Crystal, Space group, Theory, Rigidity modulus [GPa], Young's modulus [GPa], Poisson's coefficient ν, ρ [g/cc], Bulk modulus [GPa], A^U
Sc3HfAu4, R-3m, r²SCAN, 37.8, 103, 0.36, 11.8, 118, 0.79